1. hexagonal CaLa4Si3O13 [P63]: r2SCAN meta-GGA electron density of states mass 2.6 m_e, effective density of conduction states at 300 K 1.1e+20 per cm³, distance to the next conduction band 0.04 eV, hole mass 3.8 m_e, hole density of states mass 5.6 m_e, effective density of valence states at 300 K 3.3e+20 per cm³
2. Sr2NbO4 [I4/mmm], (101) surface: r2SCAN meta-GGA surface energy 0.87 J/m2
3. AlB2-type HfB2: r2SCAN meta-GGA net moment 0.00 μB/atom
4. tetragonal YRuIrGe2 [I-4m2]: r2SCAN meta-GGA elastic constant (C11) 266 GPa, elastic constant (C12) 117 GPa, elastic constant (C13) 99.3 GPa, elastic constant (C33) 254 GPa, elastic constant (C44) 73.2 GPa, elastic constant (C66) 107 GPa
5. tetragonal TiPt4 [I4/m]: DFT (PBEsol) energy of formation -0.62 eV/atom
6. CuAlSeS [I212121], Si on Al's site: r2SCAN with HSE06 band edges (remark: further charges may be stable) emission width at 300 K (hole capture at charge -1) 0.45 eV
7. tetragonal Rh2RuO6 [P42/mnm]: r2SCAN meta-GGA shear modulus 107 GPa, Young's modulus 283 GPa
8. orthorhombic CeU3B3C5 [Pmm2]: SevenNet-0 (machine-learned potential) bulk modulus 168 GPa
9. monoclinic ScBi2SbSe6 [Cm], 2D form, 1L nanosheet: PET-MAD-S 1.6+D3(BJ) (machine-learned potential) cleavage energy 0.34 J/m2
10. alpha-Gd: DFT (PBE) isotropic shear modulus 22.4 GPa, isotropic Young's modulus 55.1 GPa, isotropic Poisson's ratio 0.232, elastic constant C11 67.6 GPa, elastic constant C12 22.1 GPa, elastic constant C13 14.8 GPa; vs measured: shear modulus 22.3 GPa (hcp, 293 K), Young's modulus 56.2 GPa (hcp, 293 K), Poisson's ratio 0.254 (hcp), C11 67.83 GPa (single crystal, 300 K), C12 25.6 GPa (single crystal), C13 20.73 GPa (single crystal, 300 K)
11. Zr5Si3 on InGaAs2(001): r2SCAN with HSE06 band edges (remark: this method failed a lab check: a barrier's change between two contacts on one III–V crystal; this method failed a lab check: a barrier's change between two nitrides or other such compounds on Si or Ge) electron barrier -0.16 eV, hole barrier 0.67 eV
12. tetragonal GdYO2Cl2 [P4mm]: HSE06 hybrid DFT calculated least direct gap 6.32 eV
13. orthorhombic Sr2Pt2Au [Immm]: r2SCAN meta-GGA unscreened plasma energy of free electrons 4.00 eV, least unscreened plasma energy over polarisations 3.17 eV, lowest plasmon 7.44 eV, plasmonic quality −ε1/ε2 at 633 nm 0.17, sunlight absorbed by an opaque piece 51 %, daylight through a 10 nm film 41 %
14. tetragonal ScNbO4 [I41/a]: r2SCAN meta-GGA gap slope with pressure 2.1 meV/GPa, calculated gap slope with log volume -0.33 eV, calculated least direct gap slope with log volume -1.34 eV, hydrostatic bulk modulus 160 GPa
15. CeIr2P2 [I4/mmm]: DFT (PBEsol) volume 15.9 Å³/atom
16. trigonal CrTeS [P3m1]: r2SCAN+rVV10 magnetisation 0.45 T, spin polarisation at Fermi level 43 %